Simulation summary

formula  space group  system  functional  result
tetragonal Ti2CuAl  P4/mmm, tetragonal  -  DFT-r2SCAN  mean net atomic charge of Ti from Bader analysis 0.97 e; mean net atomic charge of Cu from Bader analysis -1.14 e; mean net atomic charge of Al from Bader analysis -0.81 e
CsCd2BO3Cl2  R32  -  HSE06+BSE  exciton binding energy (lowest direct state) 1.172 eV; lowest optically allowed excitonic transition energy 3.768 eV; refractive index n at 589 nm with electron-hole interaction 1.719
InAs/Al0.875Ga0.125Sb, pseudomorphic on GaSb(001)  -  -  HSE06 with spin–orbit coupling  conduction band offset (second layer relative to the first layer) 1.374 eV; valence band offset (first layer relative to the second layer) -0.242 eV; theoretical Eg(first layer) 0.263 eV; theoretical Eg(second layer) 1.394 eV
orthorhombic Hf4Zn3Ga  Pmmm, orthorhombic  -  DFT-r2SCAN  ε2^inter(3 eV) 14; ε2^inter(5 eV) 7.7
monoclinic ScNbO4  C2/c, monoclinic  -  DFT-r2SCAN  V/N 11.0 Å^3/atom
orthorhombic K3SrF5  Cmc21, orthorhombic  -  DFT-r2SCAN  theoretical VBM–CBM gap 7.11 eV
monoclinic LiTlBe2Cl6  C2/c, monoclinic  -  r2SCAN+rVV10  heat of formation -1.66 eV per atom
monoclinic NbTa4Mo  C2/m, monoclinic  -  DFT-r2SCAN  density 14.34 g/cc; mean distance to the closest neighbouring atom 2.783 Å; lattice constant a 9.848 Å; lattice parameter b 4.615 Å; c 5.704 Å; β (conventional cell) 125.4 °
trigonal Mg2Ga2SeS4  P-3m1, trigonal  F-on-S substitution (F_S), 2d position, fractional coordinates 1/3, 2/3, 0.81  r2SCAN+rVV10 with HSE06 band edges  zero-phonon line for electron capture in charge state 0 0.53 eV; reorganisation energy λ for electron capture by a centre of charge 0 0.73 eV; mean phonon energy of the q → q − 1 electron-capture transition with q = 0 32 meV; Huang–Rhys factor (lower bound) for electron capture in the 0 charge state 22.6; classical CC-diagram barrier to nonradiative electron trapping by a defect of charge 0 0.01 eV
tetragonal Tl2BiCuCl6  I4mm, tetragonal  -  r2SCAN+rVV10  hole effective mass in the ab plane 0.54 m0; hole mass parallel to the c-axis 0.64 m0
monoclinic Tl2Pb3HfSe6  C2/m, monoclinic  -  r2SCAN+rVV10  electric field gradient Vzz at Tl 4.11 ×10²¹ V/m²; Tl quadrupolar asymmetry parameter ηQ 0.20; electric field gradient Vzz at Hf 9.43 ×10²¹ V/m²; Hf quadrupolar asymmetry parameter ηQ 0.11; unsigned quadrupole coupling constant (QCC) of Hf 768 MHz; maximum hafnium nuclear quadrupole resonance (NQR) frequency 164 MHz
tetragonal SrZnBiSb  I4/mmm, tetragonal  -  r2SCAN+rVV10  shear modulus 25.4 GPa; modulus of elasticity in tension 63.5 GPa; Poisson's ratio 0.25; density 7.06 g/cc; modulus of hydrostatic compression 40.1 GPa; elastic anisotropy (universal index) 0.48